crystal, space group, system, theory, remark, result
ZnBeGe2N4, I-4, Li_Zn center, r²SCAN with HSE06 band edges, further charges may be stable, zero phonon line (electron capture at charge 0) 3.20 eV; relaxation energy (electron capture at charge 0) 0.56 eV; mean phonon energy (electron capture at charge 0) 69 meV; lower bound on the Huang Rhys factor (electron capture at charge 0) 8.1; classical barrier to nonradiative capture (electron capture at charge 0) 3.10 eV; emission peak if radiative (electron capture at charge 0) 2.64 eV
Aurivillius-phase strontium bismuth tantalate, Cmc21, "N_O center, crystallographic site 8b, atomic coordinates (0.16, 0.32, 0.48)", r²SCAN with HSE06 band edges, further charges may be stable, zero phonon line (electron capture at charge 0) 2.28 eV; relaxation energy (electron capture at charge 0) 1.16 eV; mean phonon energy (electron capture at charge 0) 50 meV; lower bound on the Huang Rhys factor (electron capture at charge 0) 23.2; classical barrier to nonradiative capture (electron capture at charge 0) 0.27 eV; emission peak if radiative (electron capture at charge 0) 1.11 eV
Cu2MgO4 (copper magnesium oxide), I41/a, Vac_Cu center, r²SCAN with HSE06 band edges, further charges may be stable, zero phonon line (hole capture at charge +1) 1.27 eV
gallium vanadate, C2/m, Si_V center, r²SCAN with HSE06 band edges, -, zero phonon line (electron capture at charge 0) 2.36 eV; relaxation energy (electron capture at charge 0) 0.96 eV; mean phonon energy (electron capture at charge 0) 65 meV; lower bound on the Huang Rhys factor (electron capture at charge 0) 14.7; classical barrier to nonradiative capture (electron capture at charge 0) 0.52 eV; emission peak if radiative (electron capture at charge 0) 1.41 eV
hexagonal rubidium magnesium fluoride, P63/mmc, "Ba_Rb center, crystallographic site 2b, atomic coordinates (0, 0, 0.25)", r²SCAN with HSE06 band edges, further charges may be stable, zero phonon line (hole capture at charge 0) 8.67 eV; relaxation energy (hole capture at charge 0) 1.65 eV; mean phonon energy (hole capture at charge 0) 41 meV; lower bound on the Huang Rhys factor (hole capture at charge 0) 40.7; classical barrier to nonradiative capture (hole capture at charge 0) 7.47 eV; emission peak if radiative (hole capture at charge 0) 7.02 eV
BaCu2Se2, Pnma, interstitial Ba, r²SCAN with HSE06 band edges, further charges may be stable, zero phonon line (hole capture at charge 0) 1.39 eV; relaxation energy (hole capture at charge 0) 0.35 eV; emission peak if radiative (hole capture at charge 0) 1.04 eV; emission width at 300 K (hole capture at charge 0) 0.32 eV
Sr2Bi2O2Se3, C2/m, Vac_O center, r²SCAN with HSE06 band edges, further charges may be stable, zero phonon line (electron capture at charge +2) 0.87 eV; relaxation energy (electron capture at charge +2) 0.73 eV; mean phonon energy (electron capture at charge +2) 11 meV; lower bound on the Huang Rhys factor (electron capture at charge +2) 65.8; classical barrier to nonradiative capture (electron capture at charge +2) 0.01 eV
tin disulfide, Fd-3m, S_i center, r²SCAN with HSE06 band edges, further charges may be stable, zero phonon line (electron capture at charge +1) 1.15 eV; relaxation energy (electron capture at charge +1) 0.46 eV; mean phonon energy (electron capture at charge +1) 27 meV; lower bound on the Huang Rhys factor (electron capture at charge +1) 17.4; classical barrier to nonradiative capture (electron capture at charge +1) 0.25 eV; emission peak if radiative (electron capture at charge +1) 0.69 eV